K3Ca2HgF9 (space group P-3m1) was studied in HSE06 hybrid DFT, where its theoretical energy band gap equals 5.61 eV.
K2SmMoO4(PO4) (space group Ibca) was studied in r2SCAN meta-GGA, where its mean net atomic charge of K from Bader analysis equals 0.89 e, its mean net atomic charge of Sm from Bader analysis equals 2.30 e, its mean net atomic charge of Mo from Bader analysis equals 2.70 e, its mean net atomic charge of P from Bader analysis equals 3.87 e and its mean net atomic charge of O from Bader analysis equals -1.33 e.
Within PET-OMat-S (machine-learned potential), AgNiP (space group I4/mmm) is found to have a bulk elastic modulus of 110 GPa.
Y12Co6Zn (space group Im-3) was studied in r2SCAN meta-GGA, where its Y local moment equals -0.13 Bohr magnetons, its Co local moment equals 1.01 Bohr magnetons and its Zn local moment equals -0.04 Bohr magnetons.
Within AM05, ordered ScTe0.375Se0.625 (space group Imm2) (remark: doubtful: it includes the strain energy of another functional's geometry) is found to have a formation energy per atom of -1.47 eV/atom.
AlB7N8 (space group P3m1) (+0.5% biaxial strain in the (0001) plane) was studied in r2SCAN meta-GGA, where its volume equals 6.5 Å³ per atom.
BaB2C5 (space group C2) was studied in r2SCAN+rVV10, where its density equals 3.49 g/cm3, its cohesive energy equals 6.92 eV/atom and its Fermi-level density of states equals 0.01 per eV per atom.
Sc3NiSi3 (space group C2/m) was studied in r2SCAN meta-GGA, where its formation energy per atom equals -0.89 eV/atom.
NaEuTiNbO6F (space group Imma) was studied in r2SCAN meta-GGA, where its unsigned quadrupole coupling constant (QCC) of Ti equals 25.4 MHz, its highest NQR transition frequency for Ti equals 5.33 MHz, its niobium electric field gradient (Vzz) equals 4.92 ×10²¹ V/m², its electric field gradient asymmetry η at the niobium nucleus equals 0.86, its unsigned quadrupole coupling constant (QCC) of Nb equals 38.1 MHz and its highest NQR transition frequency for Nb equals 5.95 MHz.
Within r2SCAN meta-GGA, an Y vacancy neighboring a N atom occupying an O lattice site (V_Y–N_O) in cubic yttrium oxide is found to have an association energy (N_O (q = +4) + V_Y (q = 0) → (N_O–V_Y) (q = +4), positive = bound) of 4.75 eV, an association energy (N_O (q = +2) + V_Y (q = 0) → (N_O–V_Y) (q = +2), positive = bound) of 5.61 eV, an association energy (N_O (q = +2) + V_Y (q = -1) → (N_O–V_Y) (q = +1), positive = bound) of 5.47 eV, an association energy (N_O (q = 0) + V_Y (q = 0) → (N_O–V_Y) (q = 0), positive = bound) of 4.45 eV and an association energy (N_O (q = 0) + V_Y (q = -3) → (N_O–V_Y) (q = -3), positive = bound) of 0.06 eV.
YAl3C3 (space group P6_3/mmc) was studied in r2SCAN + SOC (remark: The undoped crystal's own electrons and holes change the coefficient by 10 μV/K or more up to 10¹⁸ per cm³ at 300 K, up to 10¹⁹ at 600 K and up to 10²⁰ at 900 K, and the second set's often at heavier doping and lower temperature too. Those values, of which some even have their sign reversed, hang on the gap, and on giving electrons and holes the same relaxation time. r2SCAN usually makes a gap too narrow. HSE06 gives these bands a gap of 0.60 eV), where its intrinsic thermopower at 300 K with a scattering rate proportional to the density of states equals 118 μV K⁻¹, its intrinsic thermopower at 600 K with a scattering rate proportional to the density of states equals 39 μV K⁻¹ and its intrinsic thermopower at 900 K with a scattering rate proportional to the density of states equals -4 μV K⁻¹.
Rb3Nd(BO3)2 (space group P-3m1) was studied in r2SCAN meta-GGA, where its energy offset between the first and second valence bands equals 0.16 eV.